Simulation summary

At the DFT-r2SCAN level, La3Pd7Ag2 in R-3m shows a reflectivity (450 nm) of 53 %, a reflectivity (550 nm) of 54 %, a reflectivity (633 nm) of 56 % and a reflectivity (650 nm) of 56 %.

At the DFT-r2SCAN level, Sc2MoRh9 in P4/mmm shows a reflectivity (450 nm) of 59 %, a reflectivity (550 nm) of 68 %, a reflectivity (633 nm) of 70 % and a reflectivity (650 nm) of 70 %.

According to r²SCAN+rVV10, SrCaAg2Bi2 in P-3m1 has a reflectivity (450 nm) of 58 %, a reflectivity (550 nm) of 57 %, a reflectivity (633 nm) of 50 % and a reflectivity (650 nm) of 49 %.

According to DFT-r2SCAN, Hf6O in R-3 has a reflectivity (450 nm) of 51 %, a reflectivity (550 nm) of 52 %, a reflectivity (633 nm) of 54 % and a reflectivity (650 nm) of 53 %.

According to r²SCAN+rVV10, Y3BiSb2 in Immm has a reflectivity (450 nm) of 39 %, a reflectivity (550 nm) of 40 %, a reflectivity (633 nm) of 40 % and a reflectivity (650 nm) of 40 %.

At the r²SCAN+rVV10 level, Ba2PtBi6 in P-3m1 shows a reflectivity (450 nm) of 55 %, a reflectivity (550 nm) of 61 %, a reflectivity (633 nm) of 65 % and a reflectivity (650 nm) of 65 %.

According to DFT-r2SCAN, SrYSi3 in Cmcm has a reflectivity (450 nm) of 38 %, a reflectivity (550 nm) of 35 %, a reflectivity (633 nm) of 46 % and a reflectivity (650 nm) of 49 %.

At the DFT-r2SCAN level, Y2RuIrGe2 in Pmc21 shows a reflectivity (450 nm) of 44 %, a reflectivity (550 nm) of 45 %, a reflectivity (633 nm) of 44 % and a reflectivity (650 nm) of 44 %.

According to DFT-r2SCAN, Sr3Zn2Ga3 in Cmcm has a reflectivity (450 nm) of 49 %, a reflectivity (550 nm) of 54 %, a reflectivity (633 nm) of 57 % and a reflectivity (650 nm) of 57 %.

According to DFT-r2SCAN, Pd5TlSe in P4/mmm has a reflectivity (450 nm) of 55 %, a reflectivity (550 nm) of 59 %, a reflectivity (633 nm) of 61 % and a reflectivity (650 nm) of 62 %.

At the DFT-r2SCAN level, La2Ni4AgSn3 in P-4m2 shows a reflectivity (450 nm) of 43 %, a reflectivity (550 nm) of 46 %, a reflectivity (633 nm) of 53 % and a reflectivity (650 nm) of 54 %.

According to DFT-r2SCAN, YIrIn4 in Pmma has a reflectivity (450 nm) of 58 %, a reflectivity (550 nm) of 62 %, a reflectivity (633 nm) of 62 % and a reflectivity (650 nm) of 62 %.

At the DFT-r2SCAN level, LiMgPb2 in P4/mmm shows a reflectivity (450 nm) of 73 %, a reflectivity (550 nm) of 91 %, a reflectivity (633 nm) of 94 % and a reflectivity (650 nm) of 94 %.

At the DFT-r2SCAN level, CaLa5Ir4 in C2/m shows a reflectivity (450 nm) of 49 %, a reflectivity (550 nm) of 48 %, a reflectivity (633 nm) of 46 % and a reflectivity (650 nm) of 46 %.

According to DFT-r2SCAN, Pd5CuAu4 in P4/mmm has a reflectivity (450 nm) of 52 %, a reflectivity (550 nm) of 58 %, a reflectivity (633 nm) of 61 % and a reflectivity (650 nm) of 62 %.

At the DFT-r2SCAN level, NbMn4P2 in P42/mnm shows a reflectivity (450 nm) of 53 %, a reflectivity (550 nm) of 52 %, a reflectivity (633 nm) of 54 % and a reflectivity (650 nm) of 54 %.

According to DFT-r2SCAN, MgScZr2N4 in Imma has a reflectivity (450 nm) of 22 %, a reflectivity (550 nm) of 10 %, a reflectivity (633 nm) of 3 % and a reflectivity (650 nm) of 2 %.

According to r²SCAN+rVV10, CoPt2Te6 in P-31m has a reflectivity (450 nm) of 58 %, a reflectivity (550 nm) of 58 %, a reflectivity (633 nm) of 57 % and a reflectivity (650 nm) of 57 %.

At the DFT-r2SCAN level, TaNb2Ir in P42/mmc shows a reflectivity (450 nm) of 64 %, a reflectivity (550 nm) of 63 %, a reflectivity (633 nm) of 64 % and a reflectivity (650 nm) of 65 %.

At the DFT-r2SCAN level, V4CoRu5 in P4/mmm shows a reflectivity (450 nm) of 64 %, a reflectivity (550 nm) of 62 %, a reflectivity (633 nm) of 60 % and a reflectivity (650 nm) of 60 %.

According to DFT-r2SCAN, Zr3PtC in Imma has a reflectivity (450 nm) of 41 %, a reflectivity (550 nm) of 44 %, a reflectivity (633 nm) of 48 % and a reflectivity (650 nm) of 48 %.

At the r²SCAN+rVV10 level, Y4InTe2Se in P2/m shows a reflectivity (450 nm) of 31 %, a reflectivity (550 nm) of 36 %, a reflectivity (633 nm) of 37 % and a reflectivity (650 nm) of 38 %.

At the DFT-r2SCAN level, SrP3 in C2/m shows a reflectivity (450 nm) of 37 %, a reflectivity (550 nm) of 35 %, a reflectivity (633 nm) of 34 % and a reflectivity (650 nm) of 34 %.

According to DFT-r2SCAN, Y3MgN in Pm-3m has a reflectivity (450 nm) of 45 %, a reflectivity (550 nm) of 46 %, a reflectivity (633 nm) of 43 % and a reflectivity (650 nm) of 44 %.

According to DFT-r2SCAN, HfSnSb in P4/nmm has a reflectivity (450 nm) of 50 %, a reflectivity (550 nm) of 46 %, a reflectivity (633 nm) of 45 % and a reflectivity (650 nm) of 45 %.

According to DFT-r2SCAN, SrAu2Sn2 in I4/mmm has a reflectivity (450 nm) of 41 %, a reflectivity (550 nm) of 56 %, a reflectivity (633 nm) of 70 % and a reflectivity (650 nm) of 72 %.

According to DFT-r2SCAN, Zr6CoGe2 in P-62m has a reflectivity (450 nm) of 49 %, a reflectivity (550 nm) of 53 %, a reflectivity (633 nm) of 53 % and a reflectivity (650 nm) of 55 %.

According to DFT-r2SCAN, La2YPd4Ge3 in P-4m2 has a reflectivity (450 nm) of 43 %, a reflectivity (550 nm) of 47 %, a reflectivity (633 nm) of 47 % and a reflectivity (650 nm) of 49 %.

At the DFT-r2SCAN level, YMgNi2Ga2 in P-3m1 shows a reflectivity (450 nm) of 44 %, a reflectivity (550 nm) of 54 %, a reflectivity (633 nm) of 61 % and a reflectivity (650 nm) of 62 %.

At the DFT-r2SCAN level, Nb3CrGa2C2 in P3m1 shows a reflectivity (450 nm) of 48 %, a reflectivity (550 nm) of 49 %, a reflectivity (633 nm) of 51 % and a reflectivity (650 nm) of 52 %.

At the DFT-r2SCAN level, Ta4GaSiC2 in P-6m2 shows a reflectivity (450 nm) of 45 %, a reflectivity (550 nm) of 51 %, a reflectivity (633 nm) of 55 % and a reflectivity (650 nm) of 56 %.

At the r²SCAN+rVV10 level, La3SnN in P63/mmc shows a reflectivity (450 nm) of 38 %, a reflectivity (550 nm) of 37 %, a reflectivity (633 nm) of 41 % and a reflectivity (650 nm) of 42 %.